Calculated properties

Within PBE+D3(BJ), Ga₂SeS [P6̄m2] is found to have a conventional cell volume of 183.7 Å³ and a number of formula units Z of 2.
Within PBEsol, Sn₄S₇Se [R3m] is found to have a unit cell volume (hexagonal axes) of 848.0 Å³ and a number of atoms in the cell of 36.
Within PBEsol, HoIr₃B [Pm3̄m] is found to have a volume of the conventional unit cell of 72.30 Å³ and a number of atoms in the cell of 5.
Cu₂MnGeO₄ [I4̄] was studied in r2SCAN+U, where its volume of the conventional unit cell (Z = 2) equals 197.0 Å³ and its volume per atom equals 12.31 Å³.
Within rev-vdW-DF2, TiSnS4 [C2/m] is found to have a conventional cell volume of 252.5 Å³, a number of atoms in the cell of 12 and a volume per atom of 21.04 Å³.
Within r²SCAN, GdSnAl₃ [I4mm] is found to have a cell volume V of 218.6 Å³ and a number of atoms in the cell of 10.
Within r²SCAN, VPd₁₂Au₃ [P4/mmm] is found to have a cell volume (Z = 1) of 244.3 Å³.
Within r²SCAN, ZrTiSi₄ [F222] is found to have a volume of the unit cell of 368.7 Å³, a number of atoms in the cell of 24 and a volume per atom of 15.36 Å³.
SnO₂ [C222₁] was studied in r²SCAN, where its volume of the unit cell (24 atoms) equals 546.5 Å³.
PbAg₂SiSTe₃ [Cm] was studied in r2SCAN+rVV10, where its unit cell volume (Z = 2) equals 456.7 Å³.
Sr₂NbO₄ [I4/mmm] was studied in r2SCAN+rVV10, where its unit cell volume (Z = 2) equals 202.6 Å³ and its volume per atom equals 14.47 Å³.
Ti₅TaRu₆ [Immm] was studied in r²SCAN, where its conventional cell volume (Z = 2) equals 351.1 Å³.
Within r²SCAN, Co2Pt6BeSi3 [F-43m] is found to have a volume of the unit cell of 1365 Å³, a number of atoms in the cell of 96 and a volume per atom of 14.22 Å³.
NiInO₃ [R3] was studied in r2SCAN+U, where its volume of the unit cell (hexagonal axes) equals 327.0 Å³ and its number of atoms in the cell equals 30.
Within r²SCAN, Lu₃YO₆ [R3̄] is found to have a volume of the conventional unit cell (hexagonal axes, 60 atoms) of 858.7 Å³ and a volume per atom of 14.31 Å³.
CdZnS₂ [P4̄m2] was studied in Stillinger-Weber (force field), where its unit cell volume equals 88.63 Å³ and its number of formula units Z equals 1.
WAl [P-6m2] was studied in r²SCAN, where its cell volume V (2 atoms) equals 30.84 Å³ and its volume per atom equals 15.42 Å³.
Within r²SCAN, Ra₃Ba₂Zr₃O₁₁ [P4/mmm] is found to have a conventional cell volume of 320.9 Å³, a number of atoms in the cell of 19 and a volume per atom of 16.89 Å³.
Within r²SCAN, VBeSi [P6₃/mmc] is found to have a cell volume of 67.92 Å³ and a number of atoms in the cell of 6.
In₄SbAs₃ [P4̄3m] was studied in PET-OMat-S (machine-learned potential), where its cell volume (8 atoms) equals 250.8 Å³.
Within HSE12, TaNb5V4 [Amm2] (remark: doubtful: it relaxed to a cell whose proportions differ from the given one's by over 8%) is found to have a cell volume V of 321.0 Å³, a number of formula units Z of 2 and a volume per atom of 16.05 Å³.
NaLaSn₂O₆ [Fm3̄m] was studied in PBE (remark: doubtful), where its unit cell volume equals 541.9 Å³ and its number of atoms in the cell equals 40.
Lu3RhO6 [R-3] was studied in r²SCAN, where its unit cell volume (hexagonal axes) equals 780.6 Å³ and its number of atoms in the cell equals 60.
Within PET-MAD-S 1.6 (machine-learned potential), NaY₂Zn₈In [Pmm2] is found to have a unit-cell volume of 223.5 Å³, a number of atoms in the cell of 12 and a volume per atom of 18.63 Å³.
Within PBEsol, Ti₂CrIr [Fm3̄m] is found to have a conventional cell volume (16 atoms) of 222.6 Å³.
Pt3O8 [R-3] was studied in SevenNet-0 (machine-learned potential), where its unit-cell volume (hexagonal axes) equals 364.3 Å³, its number of formula units Z equals 3 and its volume per atom equals 11.04 Å³.
Within HSE06, HfTi4W [Cmmm] is found to have a unit cell volume of 215.4 Å³ and a number of formula units Z of 2.
La2NiO4 [P42/ncm] was studied in r²SCAN, where its unit cell volume equals 379.4 Å³, its number of formula units Z equals 4 and its volume per atom equals 13.55 Å³.
Within r2SCAN+U, MnHf(AsO₄)₂ [I4̄m2] is found to have a unit cell volume (24 atoms) of 280.6 Å³.
Within LAK, Pd₃CuIn₂ [P4/mmm] is found to have a cell volume V (Z = 1) of 103.7 Å³ and a volume per atom of 17.28 Å³.
CdZnTe₂ [Cm] was studied in MACE-MPA-0+D3(BJ) (machine-learned potential), where its cell volume equals 507.1 Å³ and its number of formula units Z equals 4.
Within PBEsol, β-FeB [Pnma] is found to have a unit cell volume of 61.76 Å³ and a number of formula units Z of 4.